K2UO4 (I4/mmm) / GGA-PBE / volume of the unit cell: 255.8 Å³ / number of formula units Z: 2
Pb6Te3Se2S (Pmm2) / GAM (remark: doubtful: the cells may differ in a second way, such as a distortion that only some of them made, so their differences needn't come from the stated change) / volume of the unit cell (Z = 1): 436.0 Å³
InBAsSb (R3m) / r²SCAN+rVV10 / volume of the unit cell (hexagonal axes): 257.8 Å³ / number of formula units Z: 3
CdZn3Se3Te (Imm2) / r2SCAN meta-GGA / volume of the unit cell: 820.4 Å³ / number of atoms in the cell: 32 / volume per atom: 25.64 Å³
EuCuP (P63/mmc) / PET-OMat-S (machine-learned potential) / volume of the unit cell: 117.2 Å³ / number of atoms in the cell: 6
tetragonal TaWV2Ge2 (P4mm) / optB88-vdW / volume of the unit cell: 90.93 Å³ / number of formula units Z: 1
MgHg3SeTe3 (R3m) / PET-OMAD-S (machine-learned potential) / volume of the unit cell (hexagonal axes): 788.1 Å³ / number of formula units Z: 3 / volume per atom: 32.84 Å³
orthorhombic PdCu4In (Cmmm) / PET-OMat-S (machine-learned potential) / volume of the unit cell (12 atoms): 169.3 Å³
InGa3P2Sb2 (Pm) / GGA-PBE / volume of the unit cell: 212.1 Å³ / number of formula units Z: 1
rhombohedral AlVO3 (R3c) / r²SCAN+U / volume of the unit cell (hexagonal axes, 30 atoms): 279.9 Å³ / volume per atom: 9.330 Å³
HgZnSe2 (P63mc) / PET-OMat-S (machine-learned potential) / volume of the unit cell: 216.7 Å³ / number of formula units Z: 2
trigonal Zr2PdCu3Al2 (P3m1) / HSE06 hybrid DFT / volume of the unit cell: 127.1 Å³ / number of atoms in the cell: 8 / volume per atom: 15.89 Å³
monoclinic ordered Hf0.5Ti0.5MoSi2 (Pm) / r2SCAN meta-GGA / volume of the unit cell (8 atoms): 119.5 Å³
trigonal HfWVC3 (P-3m1) / GGA-PBE / volume of the unit cell: 127.4 Å³ / number of formula units Z: 2
W4IrRh3 (Fmm2) / GGA-PBEsol / volume of the unit cell (32 atoms): 464.4 Å³
rhombohedral NiCo3Si4 (R3) / GGA-PBE / volume of the unit cell (hexagonal axes, 24 atoms): 263.7 Å³